DFT results

Crystal & Symmetry & Method & Remark & Result \\
\hline
YNi$_2$B$_2$C & I4/mmm & DFT (PBE) & - & volume of the conventional unit cell 130.8 Å³; number of atoms in the cell 12 \\
wurtzite ZnSe & P63mc & Stillinger-Weber (force field) & - & volume of the unit cell (4 atoms) 91.09 Å³; volume per atom 22.77 Å³ \\
Ga3InP4 & Cm & DFT (PBE) & - & conventional cell volume 355.4 Å³; number of formula units Z 2; volume per atom 22.21 Å³ \\
In3GaP4 & R3m & DFT (PBE) & - & volume of the conventional unit cell (hexagonal axes) 601.3 Å³; number of atoms in the cell 24 \\
ordered Mg$_{0.5}$Zn$_{0.5}$Pt$_3$ & Fm-3m & OFR2 & - & unit cell volume 473.4 Å³; number of atoms in the cell 32; volume per atom 14.79 Å³ \\
NiAu & R-3m & DFT (PBE) & - & cell volume V (hexagonal axes, Z = 3) 88.06 Å³ \\
KFeTi$_2$O$_6$ & C2/c & r²SCAN+U & - & volume of the unit cell 614.4 Å³; number of formula units Z 4 \\
Sr$_2$HgPBi & P2$_1$/m & MACE-MPA-0 (machine-learned potential) & - & volume of the unit cell 337.6 Å³; number of formula units Z 2; volume per atom 33.76 Å³ \\
NaInO$_2$ & R-3m & PET-OMat-S (machine-learned potential) & - & volume of the conventional unit cell (hexagonal axes) 154.9 Å³; number of formula units Z 3 \\
TiAu$_2$ & I4/mmm & DFT (PBEsol) & - & unit cell volume (6 atoms) 98.66 Å³ \\
Cs$_3$LaBr$_6$ & Fm-3m & DFT (PBEsol) & - & volume of the conventional unit cell (Z = 4) 1940 Å³ \\
Al$_2$B$_2$N$_2$AsP & P-6m2 & MACE-MPA-0+D3(BJ) (machine-learned potential) & doubtful: it relaxed to a cell whose proportions differ from the given one's by over 8% & cell volume V 107.4 Å³; number of atoms in the cell 8; volume per atom 13.43 Å³ \\
Ca3As2 & P-3m1 & DFT (PBEsol) & - & volume of the unit cell 135.4 Å³; number of formula units Z 1 \\
cubic perovskite KMgF$_3$ & - & PBE+D3 & - & volume of the conventional unit cell 64.80 Å³; number of formula units Z 1 \\
Ni$_3$Si & P6$_3$/mmc & DFT (PBEsol) & - & conventional cell volume 83.11 Å³; number of formula units Z 2; volume per atom 10.39 Å³ \\
KScBr$_4$ & Cmmm & MACE-MPA-0 (machine-learned potential) & - & volume of the unit cell 459.5 Å³; number of formula units Z 2 \\